Simulation summary

Compound; Symmetry; System; Theory; Remark; Result
ScLaPt₂Al₂; No. 164; -; HISS; -; lowest optical-branch frequency at the BZ center (negative for an imaginary mode) 68.23 cm⁻¹
Sr2PdSn8; P4/mmm; -; r2SCAN meta-GGA; -; computed E_gap with SO coupling 0.00 eV
Mg₂GaAs; No. 166; -; r2SCAN meta-GGA; -; "λ_dip (reflectance) 610 nm; reflectance at the local minimum of the reflection spectrum 34 %"
NbMnAs; No. 189; -; r2SCAN meta-GGA; "not the ground state; doubtful"; "GH 63.55 GPa; Hill Young's modulus EH 165.0 GPa; elastic stiffness coefficient c11 194.6 GPa; elastic stiffness coefficient c12 73.11 GPa; elastic stiffness coefficient c13 124.1 GPa; elastic stiffness coefficient c33 221.3 GPa"
Ni₃Zn₂Ge; No. 164; -; r2SCAN meta-GGA; -; "elastic stiffness constant C11 283 GPa; elastic stiffness constant C12 140 GPa; elastic stiffness constant C13 101 GPa; elastic stiffness constant C33 310 GPa; elastic stiffness constant C44 39.5 GPa; elastic stiffness constant C14 43.1 GPa"
VO(S₂O₇)(SO₄); No. 2; (011̄)-oriented surface, O termination above 2 O, S, O, VO, O, O, O and S, from the bulk band edges; r²SCAN+rVV10; -; surface ionization potential 9.16 eV
RhPtIn2; P4/mmm; -; r2SCAN meta-GGA; -; "electric field gradient asymmetry η at the rhodium nucleus 0.00; principal EFG component Vzz at the In site 1.97 ×10²¹ V/m²; electric field gradient asymmetry η at the indium nucleus 0.00; absolute value of eQV_zz/h at the indium nucleus 36.7 MHz; highest ν_NQR(In) 6.12 MHz"
Ba₂In₂Sn; No. 12; -; r2SCAN meta-GGA; -; "Ba-5d N(EF) per eV per Ba atom 0.40; In-5s N(EF) per eV per In atom 0.025; In-5p N(EF) per eV per In atom 0.41; Sn-5s N(EF) per eV per Sn atom 0.014; Sn-5p N(EF) per eV per Sn atom 0.19"